{"formula": "La3Ni6Rh2Pt", "sg": "#166", "xc": "r2SCAN", "mean Bader charge (La) [e]": 1.35, "mean Bader charge (Ni) [e]": -0.30, "mean Bader charge (Rh) [e]": -0.53, "mean Bader charge (Pt) [e]": -1.21}
{"formula": "Nb14MoSn", "sg": "#123", "xc": "r2SCAN", "mean Bader charge (Nb) [e]": 0.11, "mean Bader charge (Mo) [e]": -0.64, "mean Bader charge (Sn) [e]": -0.96}
{"formula": "ScMgAg", "sg": "P-62m", "xc": "r2SCAN", "mean Bader charge (Sc) [e]": 1.46, "mean Bader charge (Mg) [e]": 1.35, "mean Bader charge (Ag) [e]": -2.81}
{"formula": "Ni2PdCu", "sg": "#123", "xc": "r2SCAN", "mean Bader charge (Ni) [e]": 0.12, "mean Bader charge (Pd) [e]": -0.39, "mean Bader charge (Cu) [e]": 0.15}
{"formula": "C8H6N2S6", "sg": "#14", "xc": "r2SCAN+rVV10", "mean Bader charge (C) [e]": 0.05, "mean Bader charge (H) [e]": 0.08, "mean Bader charge (N) [e]": -1.29, "mean Bader charge (S) [e]": 0.28}
{"formula": "S-MgCuAl2", "xc": "r2SCAN", "mean Bader charge (Mg) [e]": 1.58, "mean Bader charge (Cu) [e]": -2.94, "mean Bader charge (Al) [e]": 0.68}
{"formula": "CH2N4", "sg": "P1", "xc": "r2SCAN+rVV10", "mean Bader charge (C) [e]": 1.09, "mean Bader charge (H) [e]": 0.39, "mean Bader charge (N) [e]": -0.47}
{"formula": "La4RuPt2", "sg": "Pbam", "xc": "r2SCAN", "mean Bader charge (La) [e]": 1.30, "mean Bader charge (Ru) [e]": -1.82, "mean Bader charge (Pt) [e]": -1.69}
{"formula": "La5Sb2", "sg": "#15", "xc": "r2SCAN+rVV10", "mean Bader charge (La) [e]": 0.74, "mean Bader charge (Sb) [e]": -1.85}
{"formula": "Pd2Cu2Au3", "sg": "#12", "xc": "r2SCAN", "mean Bader charge (Pd) [e]": -0.05, "mean Bader charge (Cu) [e]": 0.35, "mean Bader charge (Au) [e]": -0.20}
{"formula": "NaLi2LaAs2", "sg": "#164", "xc": "r2SCAN", "mean Bader charge (Na) [e]": 0.79, "mean Bader charge (Li) [e]": 0.86, "mean Bader charge (La) [e]": 1.67, "mean Bader charge (As) [e]": -2.08}
{"formula": "TiCo2Ni6", "sg": "#12", "xc": "r2SCAN", "mean Bader charge (Ti) [e]": 1.42, "mean Bader charge (Co) [e]": -0.03, "mean Bader charge (Ni) [e]": -0.23}
{"formula": "Ni2TaGa", "sg": "#194", "xc": "r2SCAN", "mean Bader charge (Ni) [e]": -0.76, "mean Bader charge (Ta) [e]": 1.38, "mean Bader charge (Ga) [e]": 0.14}
{"formula": "CaNiRh2C", "sg": "#123", "xc": "r2SCAN", "mean Bader charge (Ca) [e]": 1.29, "mean Bader charge (Ni) [e]": 0.14, "mean Bader charge (Rh) [e]": -0.26, "mean Bader charge (C) [e]": -0.92}
{"formula": "Ta6Rh5Pd", "sg": "#71", "xc": "r2SCAN", "mean Bader charge (Ta) [e]": 1.05, "mean Bader charge (Rh) [e]": -1.06, "mean Bader charge (Pd) [e]": -0.98}
{"formula": "C21H16Cl2O", "sg": "#15", "xc": "r2SCAN+rVV10", "mean Bader charge (C) [e]": 0.03, "mean Bader charge (H) [e]": 0.06, "mean Bader charge (O) [e]": -1.18, "mean Bader charge (Cl) [e]": -0.25}
{"formula": "Rb3NdBi2Se6", "sg": "#12", "xc": "r2SCAN+rVV10", "mean Bader charge (Rb) [e]": 0.79, "mean Bader charge (Nd) [e]": 1.89, "mean Bader charge (Bi) [e]": 1.20, "mean Bader charge (Se) [e]": -1.11}
{"formula": "Ag2SbSeS2", "sg": "#36", "xc": "r2SCAN+rVV10", "mean Bader charge (Ag) [e]": 0.41, "mean Bader charge (Sb) [e]": 1.22, "mean Bader charge (Se) [e]": -0.56, "mean Bader charge (S) [e]": -0.75}
{"formula": "AgInCr2O8·2H2O", "sg": "#2", "xc": "r2SCAN", "mean Bader charge (Ag) [e]": 0.83, "mean Bader charge (In) [e]": 2.11, "mean Bader charge (Cr) [e]": 2.20, "mean Bader charge (O) [e]": -1.00, "mean Bader charge (H) [e]": 0.66}
{"formula": "La8Pt5Au", "sg": "#82", "xc": "r2SCAN", "mean Bader charge (La) [e]": 1.39, "mean Bader charge (Pt) [e]": -1.90, "mean Bader charge (Au) [e]": -1.60}
{"formula": "Sc4Ni2In5", "sg": "P2/m", "xc": "r2SCAN", "mean Bader charge (Sc) [e]": 1.47, "mean Bader charge (Ni) [e]": -1.36, "mean Bader charge (In) [e]": -0.63}
{"formula": "FeInUS3", "sg": "#63", "xc": "r2SCAN", "mean Bader charge (Fe) [e]": 0.81, "mean Bader charge (In) [e]": 0.72, "mean Bader charge (U) [e]": 1.92, "mean Bader charge (S) [e]": -1.15}
{"formula": "BaNi2Bi2", "sg": "#12", "xc": "r2SCAN", "mean Bader charge (Ba) [e]": 1.27, "mean Bader charge (Ni) [e]": -0.29, "mean Bader charge (Bi) [e]": -0.34}
{"formula": "Hf2Ru3Si4", "sg": "#15", "xc": "r2SCAN", "mean Bader charge (Hf) [e]": 1.64, "mean Bader charge (Ru) [e]": -1.11, "mean Bader charge (Si) [e]": 0.01}